First-principles data

[PBEsol+D3(BJ)] SeS2 (selenium disulphide) (Pa-3, #205): volume of the unit cell (12 atoms) = 225.0 Å³
[PET-MAD-S 1.6 (machine-learned potential)] NaYF4 (sodium yttrium tetrafluoride) (P4/mmm, #123): volume of the unit cell (6 atoms) = 78.51 Å³
[PET-MAD-S 1.6 (machine-learned potential)] Zn6GaBi (R-3m): volume of the unit cell (hexagonal axes) = 433.7 Å³, number of formula units Z = 3, volume per atom = 18.07 Å³
[DFT (PBEsol)] Ga3B2NP4 (R3m): volume of the unit cell (hexagonal axes, 30 atoms) = 442.1 Å³, volume per atom = 14.74 Å³
[DFT (r2SCAN)] BaPtCuGe2 (I-4m2, #119): volume of the unit cell = 215.9 Å³, number of atoms in the cell = 10
[hybrid DFT (HSE06)] Y3Co7Ni2 (R-3m, #166) (remark: doubtful): volume of the unit cell (hexagonal axes, 36 atoms) = 562.0 Å³, volume per atom = 15.61 Å³
[HSEsol] La4Er2O9 (C2/m, #12): volume of the unit cell = 458.4 Å³, number of atoms in the cell = 30
[PET-MAD-S 1.6 (machine-learned potential)] TaW7 (C2/m, #12): volume of the unit cell (Z = 2) = 258.6 Å³
[EAM (force field)] A15 Ta3Au (Pm-3n): volume of the unit cell = 151.6 Å³, number of formula units Z = 2, volume per atom = 18.95 Å³
[PET-OMat-S (machine-learned potential)] Al3BNP3 (P1, #1): volume of the unit cell = 126.5 Å³, number of formula units Z = 1
[MACE-MPA-0 (machine-learned potential)] AuBi4 (P4/nbm, #125): volume of the unit cell (Z = 2) = 299.7 Å³
[PET-OMAD-S (machine-learned potential)] Al5P2As2Sb (Imm2, #44): volume of the unit cell = 458.4 Å³, number of formula units Z = 2